Simulation summary

Within r2SCAN, Ba2Ag5Zn4 in C2/m is found to have an energy above hull of 79 meV/atom, a cohesive energy of 2.37 eV/atom, a states at Fermi level of 0.39 per eV per atom, an unenhanced Sommerfeld coefficient of 10.2 mJ/(mol K²) and a density of 6.92 g/cm³.

Within r2SCAN, Ca3Ni4Si2 in C2/m is found to have an energy above hull of 3 meV/atom, a cohesive energy of 4.29 eV/atom, a states at Fermi level of 0.47 per eV per atom, an unenhanced Sommerfeld coefficient of 9.90 mJ/(mol K²) and a density of 4.29 g/cm³.

La₅Pd₂Sn in I4/mcm was studied in r2SCAN, where its energy above hull equals 16 meV/atom, its cohesive energy equals 4.58 eV/atom, its states at Fermi level equals 0.91 per eV per atom, its unenhanced Sommerfeld coefficient equals 17.28 mJ/(mol K²), its density equals 7.11 g/cm³ and its formation energy with spin-orbit coupling equals -0.696 eV/atom.

CaRhAsF in P4/nmm was studied in r2SCAN, where its energy above hull equals 2 meV/atom, its cohesive energy equals 4.96 eV/atom, its states at Fermi level equals 0.45 per eV per atom, its unenhanced Sommerfeld coefficient equals 4.20 mJ/(mol K²) and its density equals 5.95 g/cm³.

Within r2SCAN, Y3BiS2 in P-3m1 is found to have an energy above hull of 67 meV/atom, a cohesive energy of 5.24 eV/atom, a states at Fermi level of 0.35 per eV per atom, an unenhanced Sommerfeld coefficient of 4.92 mJ/(mol K²), a density of 6.16 g/cm³ and a formation energy with spin-orbit coupling of -1.811 eV/atom.

Within r2SCAN+U, BiMoO₄ in Cmcm is found to have an energy above hull of 42 meV/atom, a states at Fermi level of 0.09 per eV per atom, an unenhanced Sommerfeld coefficient of 1.26 mJ/(mol K²), a density of 7.47 g/cm³ and a formation energy with spin-orbit coupling of -1.680 eV/atom.

Ba4SrCa4 in I4/mmm was studied in r2SCAN, where its energy above hull equals 45 meV/atom, its cohesive energy equals 2.00 eV/atom, its states at Fermi level equals 1.04 per eV per atom, its unenhanced Sommerfeld coefficient equals 22.14 mJ/(mol K²) and its density equals 2.67 g/cm³.

Cu₃Au₂Si in Cm was studied in r2SCAN, where its energy above hull equals 92 meV/atom, its cohesive energy equals 3.83 eV/atom, its states at Fermi level equals 0.28 per eV per atom, its unenhanced Sommerfeld coefficient equals 3.96 mJ/(mol K²), its density equals 12.05 g/cm³ and its formation energy with spin-orbit coupling equals 0.020 eV/atom.

Within r2SCAN, Sc₄NiCu₂Zn in R-3m is found to have an energy above hull of 2 meV/atom, a cohesive energy of 4.10 eV/atom, a states at Fermi level of 0.56 per eV per atom, an unenhanced Sommerfeld coefficient of 10.56 mJ/(mol K²) and a density of 5.27 g/cm³.

Ba2CuZn3Sn4 in P-4m2 was studied in r2SCAN, where its energy above hull equals 38 meV/atom, its cohesive energy equals 2.97 eV/atom, its states at Fermi level equals 0.27 per eV per atom, its unenhanced Sommerfeld coefficient equals 6.3 mJ/(mol K²), its density equals 6.70 g/cm³ and its formation energy with spin-orbit coupling equals -0.431 eV/atom.

Cr₂Rh in Fd-3m was studied in r2SCAN, where its energy above hull equals 248 meV/atom, its cohesive energy equals 3.99 eV/atom, its states at Fermi level equals 0.64 per eV per atom, its unenhanced Sommerfeld coefficient equals 4.50 mJ/(mol K²) and its density equals 9.44 g/cm³.

Within r2SCAN, ZrNiAs in Pnma is found to have an energy above hull of 2 meV/atom, a cohesive energy of 5.36 eV/atom, a states at Fermi level of 0.45 per eV per atom, an unenhanced Sommerfeld coefficient of 3.15 mJ/(mol K²) and a density of 8.13 g/cm³.